First-principles data

r2SCAN meta-GGA predicts that Pb3CdSn2Te6 (Amm2) has a volume of the conventional unit cell of 793.4 Å³ and a number of formula units Z of 2.
PET-OMat-S (machine-learned potential) gives SrMnNO2 (P4/mmm) a volume of the conventional unit cell of 60.79 Å³ and a number of formula units Z of 1.
PET-OMat-S (machine-learned potential) gives Mg3Sb2O8 (Cmce) a volume of the conventional unit cell of 645.8 Å³ and a number of atoms in the cell of 52.
SevenNet-l3i5 (machine-learned potential) predicts that SrAg$_2$Se$_2$ (C2/c) has a volume of the conventional unit cell (Z = 4) of 517.6 Å³.
r2SCAN+rVV10 gives AgTaWO$_6$ (R3) a volume of the conventional unit cell (hexagonal axes, 27 atoms) of 343.7 Å³.
GFN1-xTB (tight binding) predicts that InGa2PAs2 (Imm2) has a volume of the conventional unit cell (Z = 2) of 288.0 Å³ and a volume per atom of 24.00 Å³.
rev-vdW-DF2 predicts that Sn3SeTe5 (P3m1) has a volume of the conventional unit cell (9 atoms) of 271.4 Å³ and a volume per atom of 30.15 Å³.
PET-OMat-S (machine-learned potential) gives NiCu$_3$ (Pm$\bar{3}$m) a volume of the conventional unit cell of 45.93 Å³, a number of formula units Z of 1 and a volume per atom of 11.48 Å³.
r2SCAN+U gives Cs$_4$Mn$_3$Br$_{12}$ (R$\bar{3}$m) a volume of the conventional unit cell (hexagonal axes, Z = 3) of 1929 Å³.
HSE03 gives Zr$_2$CoPt (Pmc2$_1$) a volume of the conventional unit cell (Z = 2) of 140.3 Å³.
DFT-LDA predicts that Hf$_2$RuZn (P4/mmm) has a volume of the conventional unit cell of 65.98 Å³ and a number of formula units Z of 1.
r2SCAN meta-GGA gives MgZn (Pmma) a volume of the conventional unit cell of 68.80 Å³, a number of atoms in the cell of 4 and a volume per atom of 17.20 Å³.